1. Mg3Sc4Zr intermetallic in P4/mmm: PET-OMat-S (machine-learned potential) V/N 24 Å³ per atom
2. tin telluride SnTe in Pnma, Li on the Sn site, in the growth that favours it most: r²SCAN+rVV10 with HSE06 band edges formation energy for EF in the middle of the band gap 0.37 eV
3. barium yttrium copper telluride BaYCuTe3 in Cmcm: HSE06 hybrid DFT calculated Eg^dir 1.50 eV
4. Ba8Si6Bi in Pbcn: r2SCAN meta-GGA number of 5p electrons per barium atom in filled states 6.0, DOS-weighted average of E − EF over occupied Ba 5p states -14.34 eV, number of 3p electrons per silicon atom in filled states 3.6, number of 6s electrons per bismuth atom in filled states 1.9, DOS-weighted average of E − EF over occupied Bi 6s states -10.42 eV, number of 6p electrons per bismuth atom in filled states 4.9